DFT results

trigonal HfTiCN in P3m1, trigonal by PET-OMAD-S (machine-learned potential) => lowest optical phonon at the zone centre (negative if imaginary) 136.3 cm⁻¹
antiperovskite MgCNi3, (001) biaxial strain, ε_∥ = +2%, ε_⊥ = 0 by PET-MAD-S 1.6 (machine-learned potential) => lowest optical phonon at the zone centre (negative if imaginary) 148.2 cm⁻¹
trigonal SrMg2N2 in P-3m1, trigonal, uniaxial [11-20] strain of +0.8% by DFT (PBEsol) => lowest optical phonon at the zone centre (negative if imaginary) 134.5 cm⁻¹, mean lattice thermal conductivity at 300 K 9.402 W/(m K), lattice thermal conductivity across the c axis at 300 K 10.57 W/(m K), lattice thermal conductivity along the c axis at 300 K 7.074 W/(m K), mean lattice thermal conductivity at 300 K with a single isotope of each element 9.536 W/(m K)
zinc blende ZnS in F-43m, cubic, -1.2% (001) biaxial strain by SevenNet-0 (machine-learned potential) => lowest optical phonon at the zone centre (negative if imaginary) 234.9 cm⁻¹